1. MoS2 [P63/mmc], Cl migration by the interstitial mechanism, bulk 2H, charge +1: r²SCAN ΔEm for migration in the (0 0 1) plane 0.07 eV